We ran r2SCAN on Ca2Cu3AgGa4 [P-4m2] and found that its field gradient Vzz (Ca) is 1.10 ×10²¹ V/m², its field gradient's asymmetry (Ca) is 0.07, its quadrupole coupling size (Ca) is 1.09 MHz and its highest NQR line (Ca) is 0.233 MHz.
We ran r2SCAN on La3YO6 [Ia-3] and found that its field gradient Vzz (O) is 1.86 ×10²¹ V/m², its field gradient's asymmetry (O) is 0.11, its quadrupole coupling size (O) is 1.15 MHz and its highest NQR line (O) is 0.344 MHz.
When Y2InGa2 [P4/mbm, no. 127] is calculated with r2SCAN, the field gradient Vzz (Y) is -6.09 ×10²¹ V/m², the field gradient's asymmetry (Y) is 0.64, the field gradient Vzz (In) is -4.58 ×10²¹ V/m², the field gradient's asymmetry (In) is 0.00, the quadrupole coupling size (In) is 85.6 MHz and the highest NQR line (In) is 14.3 MHz.
When TiCuSi [Pnma] is calculated with r2SCAN, the field gradient Vzz (Ti) is -1.90 ×10²¹ V/m², the field gradient's asymmetry (Ti) is 0.50, the quadrupole coupling size (Ti) is 11.4 MHz, the highest NQR line (Ti) is 2.38 MHz, the field gradient Vzz (Cu) is 1.03 ×10²¹ V/m² and the field gradient's asymmetry (Cu) is 0.96.